Crystal & Space group & Functional & Result \\
\hline
AlAs$_2$Ga$_4$InSb$_4$ & No. 5 & r2SCAN+rVV10+SOC & volume of the conventional unit cell 657.6 Å³; number of formula units Z 2 \\
CaInOSr$_2$ & No. 123 & HSE12s & volume of the conventional unit cell (Z = 1) 133.2 Å³ \\
tantalum diboride (TaB$_2$) & No. 166 & r2SCAN+rVV10 & volume of the conventional unit cell (hexagonal axes) 93.90 Å³; number of formula units Z 3 \\
PtAg3 & Pm-3m & r2SCAN & volume of the conventional unit cell 66.52 Å³; number of atoms in the cell 4 \\
Ta2TiMo3 & P4/mmm & PET-OMat-S (machine-learned potential) & volume of the conventional unit cell (6 atoms) 99.20 Å³ \\
CIn$_2$N$_2$O$_2$ & No. 10 & r2SCAN & volume of the conventional unit cell (7 atoms) 101.4 Å³; volume per atom 14.49 Å³ \\
SeTeZn$_2$ & No. 115 & Stillinger-Weber (force field) & volume of the conventional unit cell (4 atoms) 102.6 Å³ \\
HfScZn$_2$ & No. 225 & LDA & volume of the conventional unit cell 270.5 Å³; number of atoms in the cell 16 \\
CrMgO$_6$Y$_2$ & No. 2 & r2SCAN+U & volume of the conventional unit cell (Z = 1) 110.0 Å³ \\
Ag$_2$CsF$_6$K & No. 97 & PBEsol & volume of the conventional unit cell 330.1 Å³; number of formula units Z 2 \\
NbW & No. 123 & PBEsol & volume of the conventional unit cell 33.65 Å³; number of atoms in the cell 2; volume per atom 16.82 Å³ \\
NbRu$_3$Ta & No. 107 & r2SCAN & volume of the conventional unit cell (10 atoms) 156.6 Å³; volume per atom 15.66 Å³ \\
CuFeInMo & No. 99 & PET-OMat-S (machine-learned potential) & volume of the conventional unit cell 60.10 Å³; number of formula units Z 1; volume per atom 15.03 Å³ \\
Ba$_2$Ga$_3$Si & No. 191 & optPBE-vdW & volume of the conventional unit cell (12 atoms) 340.7 Å³ \\
CaCo$_4$N$_4$Sr & No. 97 & PBEsol & volume of the conventional unit cell 283.2 Å³; number of formula units Z 2; volume per atom 14.16 Å³ \\
AlInO$_3$ & No. 194 & MACE-MPA-0 (machine-learned potential) & volume of the conventional unit cell (10 atoms) 112.3 Å³; volume per atom 11.23 Å³ \\